Crystal, Space group, Functional, Result, observed
NbSiS, #129, r2SCAN+rVV10, density 5.05 g/cm³; energy relative to the most stable decomposition products 110 meV per atom; energy of cohesion 5.72 eV per atom; density of states at the Fermi energy 0.38 per eV per atom, -
RbNaGd2O4, #63, PBE, density 6.02 g/cm³; energy of cohesion 5.26 eV per atom, -
dolomite (CaMg(CO3)2), -, r2SCAN+rVV10, density 2.91 g/cm³; energy relative to the most stable decomposition products -2 meV per atom; energy of cohesion 6.03 eV per atom, "density 2.84 g/cm³ (dolomite, 293 K)"
PaCoSi3, I4mm, r2SCAN, density 8.11 g/cm³; energy relative to the most stable decomposition products 14 meV per atom; energy of cohesion 5.57 eV per atom; density of states at the Fermi energy 0.59 per eV per atom, -
ScNi2P, #62, PBE, density 6.05 g/cm³; energy relative to the most stable decomposition products 25 meV per atom; energy of cohesion 5.18 eV per atom; density of states at the Fermi energy 0.43 per eV per atom, -
RbCdP7, #147, r2SCAN, density 2.71 g/cm³; energy of cohesion 3.09 eV per atom, -
K2Sn2O3, R-3m, r2SCAN, density 3.59 g/cm³; energy relative to the most stable decomposition products 69 meV per atom; energy of cohesion 3.91 eV per atom, "K2Sn2O3 (rhombohedral, R-3m): density 3.98 g/cm³"
LaY2O3Br3, #59, r2SCAN, density 5.12 g/cm³; energy of cohesion 5.98 eV per atom, -